Simulation summary

Within r²SCAN, Rh5Zn2In33Ga4 [P4, no. 75] is found to have a total spin moment per formula unit of 0.00 μB.

Fe2NiAl3 [Pmmm, no. 47] was studied in r²SCAN, where its total spin moment per formula unit equals 0.00 μB.